First-principles data

crystal	space group	functional	volume [Å^3/atom]
Cd1 Pb4 Se5	I4/mmm	HSE12s	28.3